Calculated properties

Compound & Space group & Theory & Result \\
\hline
NpGa2Si & #123 & r2SCAN & unit cell volume 74.28 Å³; number of atoms in the cell 4 \\
ThGe2 (thorium digermanide) & #65 & r2SCAN & volume of the unit cell 282.1 Å³; number of atoms in the cell 12 \\
AgAuGa2Te4 & #7 & r²SCAN+rVV10 & unit cell volume 477.1 Å³; number of formula units Z 2 \\
rock salt lanthanum monotelluride & - & PBEsol & cell volume V (Z = 4) 260.9 Å³ \\
K2GaBO4 & #216 & PET-OMAD-S (machine-learned potential) & volume of the conventional unit cell (Z = 4) 431.9 Å³ \\
RbCsSc2Se4 & #187 & r2SCAN & volume of the conventional unit cell 227.0 Å³; number of formula units Z 1 \\
Mg3AgZn8 & #156 & r2SCAN & unit cell volume (Z = 1) 188.6 Å³ \\
La2PdAs & #63 & PBEsol & conventional cell volume 429.5 Å³; number of formula units Z 4 \\